Calculated properties

Q: What does LDA give for YZrBi intermetallic (space group I4/mmm) (same cell size and shape as ScZrBi)?
A: The density of states within about 0.2 eV of the Fermi level is 0.865 states/eV per atom.

Q: What does SCAN give for the barium lanthanum cobalt oxide Ba₂LaCoO₆ (space group Fm3̄m) (under biaxial strain of +2% in the (001) plane)?
A: The density of states within about 0.2 eV of the Fermi level is 0.589 states/eV per atom, the spin polarisation near the Fermi level is -99.91 % and the largest spin moment on one atom is 1.343 μB.

Q: What does WC give for UFeS3 (space group Cmcm) (+2.4% uniaxial strain along [001])?
A: The density of states within about 0.2 eV of the Fermi level is 1.350 states/eV per atom, the spin polarisation near the Fermi level is 91.53 % and the largest spin moment on one atom is 1.747 μB.

Q: What does PBEsol+SOC give for the potassium tantalum bromide K₂TaBr₆ (space group Fm3̄m) (uniaxial strain ∥ [110]: +2.4%)?
A: The density of states within about 0.2 eV of the Fermi level is 0.833 states/eV per atom.

Task: estimate the r²SCAN result for WNi₂ intermetallic (space group P6/mmm).
Answer: density of states within about 0.2 eV of the Fermi level 0.739 states/eV per atom, mean Fermi velocity 4.431 10⁵ m/s, shear modulus (Hill average) 103.6 GPa, Young's modulus (Hill average) 276.2 GPa, elastic constant C11 447.5 GPa and elastic constant C12 224.2 GPa

Q: What does r²SCAN+rVV10 give for the rhodium copper silicide Rh₂CuSi (space group Fm3̄m)?
A: The density of states within about 0.2 eV of the Fermi level is 0.361 states/eV per atom, the mean Fermi velocity is 5.584 10⁵ m/s, the Drude plasma energy (mean over directions) is 5.526 eV and the resistivity times mean free path, ρλ (mean over directions) is 11.60 10⁻¹⁶ Ω m².

Q: What does PBEsol give for LaYBi intermetallic (space group I4/mmm)?
A: The density of states within about 0.2 eV of the Fermi level is 1.040 states/eV per atom, the shear modulus (Hill average) is 35.87 GPa, the Young's modulus (Hill average) is 88.90 GPa, the elastic constant C11 is 91.38 GPa, the elastic constant C12 is 30.79 GPa and the elastic constant C13 is 36.90 GPa.

Task: estimate the EV93 result for TiRhCoTl intermetallic (space group F4̄3m).
Answer: density of states within about 0.2 eV of the Fermi level 0.430 states/eV per atom, mean Fermi velocity 3.710 10⁵ m/s, spin polarisation near the Fermi level 75.45 % and largest spin moment on one atom 1.168 μB

Task: estimate the optB88-vdW result for the hafnium titanium selenide HfTiSe₄ (space group P2/m) (under biaxial strain of -2% in the (100) plane).
Answer: density of states within about 0.2 eV of the Fermi level 0.211 states/eV per atom, energy relative to the unstrained cell 8.197 meV/atom and mean in-plane stress, positive in tension -2.762 GPa

Q: What does PBEsol give for B1 Ge2 Mn6 (space group P6̄2m)?
A: The density of states within about 0.2 eV of the Fermi level is 0.732 states/eV per atom, the spin polarisation near the Fermi level is 63.59 % and the largest spin moment on one atom is 2.357 μB.

Task: estimate the LDA (VWN) result for LaFeGa₅ intermetallic (space group P4/mmm) (remark: not the ground state; doubtful).
Answer: density of states within about 0.2 eV of the Fermi level 0.495 states/eV per atom

Q: What does vdW-DF-C09 give for the titanium silicide Ti₃Si₅ (space group P6̄2m)?
A: The density of states within about 0.2 eV of the Fermi level is 0.539 states/eV per atom.

Q: What does r²SCAN+rVV10 give for the (101) surface of VCr2Mn3 (space group P4/mmm) (8.0 Å film)?
A: The density of states within about 0.2 eV of the Fermi level is 0.958 states/eV per atom.

Task: estimate the r²SCAN result for Fe₃Pd intermetallic (space group Pmmn).
Answer: density of states within about 0.2 eV of the Fermi level 0.652 states/eV per atom, spin polarisation near the Fermi level -61.45 % and largest spin moment on one atom 3.190 μB

Task: estimate the HISS result for Nb₂W₃Mo₄ intermetallic (space group P3̄m1) (under biaxial strain of -1% in the (0001) plane).
Answer: density of states within about 0.2 eV of the Fermi level 0.268 states/eV per atom, energy relative to the unstrained cell 4.382 meV/atom and mean in-plane stress, positive in tension -4.234 GPa

Q: What does PBEsol give for Cu₂AuIn₄ intermetallic (space group C2/m)?
A: The density of states within about 0.2 eV of the Fermi level is 0.369 states/eV per atom, the shear modulus (Hill average) is 27.35 GPa, the Young's modulus (Hill average) is 73.74 GPa, the Poisson's ratio (Hill average) is 0.348, the longitudinal speed of sound in a polycrystal is 3.570 km/s and the transverse speed of sound in a polycrystal is 1.724 km/s.

Q: What does r²SCAN give for Hf₂AlC MAX phase (112̄0) (space group P6₃/mmc) (film thickness 8.1 Å)?
A: The density of states within about 0.2 eV of the Fermi level is 0.633 states/eV per atom.

Task: estimate the r²SCAN result for C1 Si7 (space group Pm) (same cell size and shape as Ge₇C).
Answer: density of states within about 0.2 eV of the Fermi level 0.043 states/eV per atom

Task: estimate the PBEsol result for rock-salt titanium nitride (under biaxial strain of +2% in the (111) plane).
Answer: density of states within about 0.2 eV of the Fermi level 0.420 states/eV per atom, mean Fermi velocity 6.981 10⁵ m/s, energy relative to the unstrained cell 12.79 meV/atom and mean in-plane stress, positive in tension 11.04 GPa

Task: estimate the r²SCAN+SOC result for the (100) surface of HfNb₂Sn intermetallic (space group P2₁/m) (film thickness 4.2 Å).
Answer: density of states within about 0.2 eV of the Fermi level 1.209 states/eV per atom

Task: estimate the LDA result for Al2O (space group I41/amd) (on the lattice of Sc2O).
Answer: density of states within about 0.2 eV of the Fermi level 0.316 states/eV per atom

Q: What does TM give for Rh₂Cu intermetallic (space group I4/mmm) (same cell size and shape as Au₂Cu)?
A: The density of states within about 0.2 eV of the Fermi level is 1.705 states/eV per atom and the mean Fermi velocity is 2.576 10⁵ m/s.

Q: What does GAM give for the (001) surface of LaZn₂In intermetallic (space group Pmma) (film thickness 7.7 Å) (remark: doubtful)?
A: The density of states within about 0.2 eV of the Fermi level is 0.752 states/eV per atom.

Q: What does MS1 give for BaCuSn₃ intermetallic (space group I4mm)?
A: The density of states within about 0.2 eV of the Fermi level is 0.265 states/eV per atom.

Task: estimate the HSE12 result for TaNbWMo₃ intermetallic (space group Pm).
Answer: density of states within about 0.2 eV of the Fermi level 0.387 states/eV per atom

Q: What does rMS-RPBEl give for Ge2 W1 (space group I4/mmm)?
A: The density of states within about 0.2 eV of the Fermi level is 0.265 states/eV per atom and the mean Fermi velocity is 4.630 10⁵ m/s.

Q: What does r²SCAN give for the (11-20) surface of Co3PdNi2 (space group P-6m2) (7.6 Å film)?
A: The density of states within about 0.2 eV of the Fermi level is 0.934 states/eV per atom, the spin polarisation near the Fermi level is -66.80 % and the largest spin moment on one atom is 2.193 μB.

Q: What does r²SCAN give for WNi₂Al intermetallic (space group P6₃/mmc)?
A: The density of states within about 0.2 eV of the Fermi level is 0.686 states/eV per atom.

Task: estimate the r²SCAN result for the cobalt platinum palladium silicide Co₂PtPdSi₂ (space group P4̄m2).
Answer: density of states within about 0.2 eV of the Fermi level 0.506 states/eV per atom

Q: What does r²SCAN give for Ti₅WCu₄ intermetallic (space group P4/mmm)?
A: The density of states within about 0.2 eV of the Fermi level is 0.729 states/eV per atom, the spin polarisation near the Fermi level is -3.71 % and the largest spin moment on one atom is 0.751 μB.

Task: estimate the r²SCAN+rVV10 result for the manganese nitride Mn₃N (space group P6₃22) (remark: not the ground state).
Answer: density of states within about 0.2 eV of the Fermi level 0.375 states/eV per atom, spin polarisation near the Fermi level 14.70 % and largest spin moment on one atom 2.977 μB

Q: What does PBEsol give for the barium zirconium niobium oxide Ba₂ZrNbO₆ (space group Fm3̄m) (4 GPa)?
A: The density of states within about 0.2 eV of the Fermi level is 0.200 states/eV per atom.